Q: What does r2SCAN meta-GGA give for Fe4Co (space group I4/mmm)?
A: The largest atomic moment is 2.90 μB, the magnetisation is 2.51 T, the size of the spin polarisation at Fermi level is 39 % and the lead of parallel spins over the best other order is 151 meV per magnetic atom.

Task: estimate the r2SCAN meta-GGA result for Co3C2 (space group P-3m1) (remark: the magnetic order is undecided).
Answer: largest atomic moment 2.00 μB, magnetisation 0.00 T, size of the spin polarisation at Fermi level 0.00 % and lead of parallel spins over the best other order 0.0 meV per magnetic atom

Task: estimate the DFT (PBEsol) result for UMn (space group Fd-3m).
Answer: largest atomic moment 1.96 μB, magnetisation 0.38 T and size of the spin polarisation at Fermi level 90 %

Task: estimate the r2SCAN meta-GGA result for Ba7In3O2 (space group Cmmm) (remark: the magnetic order is undecided).
Answer: largest atomic moment 0.17 μB, magnetisation 0.02 T and size of the spin polarisation at Fermi level 35 %